Simulation summary

Formula; Space group; Theory; Result
Bi2TeSe5; P1; r2SCAN+rVV10; "unit-cell volume 1418 Å³; number of formula units Z 6"
α-BaZn2As2; Pnma; r2SCAN+rVV10; unit-cell volume (20 atoms) 455.8 Å³
MgTe; Fm-3m; PET-OMAD-S (machine-learned potential); "unit cell volume 205.8 Å³; number of atoms in the cell 8"
GdScAu2Ge2; P3m1; r²SCAN; volume of the unit cell (6 atoms) 119.9 Å³
SnWO4; I4_1md; PET-OMat-S (machine-learned potential); "unit cell volume (24 atoms) 299.4 Å³; volume per atom 12.47 Å³"
Ta3GeSn2; P3m1; PET-OMat-S (machine-learned potential); conventional cell volume (6 atoms) 139.7 Å³
Zr4TiAgIn2; I4/mcm; r²SCAN; "unit cell volume 689.3 Å³; number of formula units Z 4"
CaMn2As2; P-3m1; r²SCAN; cell volume V (5 atoms) 107.7 Å³
SrPd4In; F-43m; PET-OMat-S (machine-learned potential); unit cell volume (24 atoms) 464.8 Å³
CsB(OH)4·2H2O; C2; r²SCAN; "unit cell volume 308.5 Å³; number of formula units Z 2; volume per atom 9.640 Å³"
Sc6SnGeS4; C2/m; r²SCAN; "unit cell volume 466.9 Å³; number of formula units Z 2"
NbW4; C2/m; r²SCAN; "volume of the conventional unit cell 162.1 Å³; number of formula units Z 2; volume per atom 16.21 Å³"
YCo4Si; P-6m2; GGA-PBE; "unit cell volume (6 atoms) 82.30 Å³; volume per atom 13.72 Å³"
CsTiCl4; P4/mmm; r2SCAN+U+rVV10; "unit cell volume (Z = 1) 188.3 Å³; volume per atom 31.38 Å³"
Sr4Zn2N2AsP; Pm; r²SCAN; "cell volume V 222.4 Å³; number of atoms in the cell 10"
CsRuAgH6; Cm; r²SCAN; unit-cell volume (18 atoms) 236.0 Å³